Calculated properties

intermetallic LaSc₂Cu₆ [P6/mmm] by r²SCAN => states at the Fermi level per eV per atom of its element (La 5d) 1.17, states at the Fermi level per eV per atom of its element (La 4f) 0.16, states at the Fermi level per eV per atom of its element (Sc 3d) 1.10, states at the Fermi level per eV per atom of its element (Cu 3d) 0.088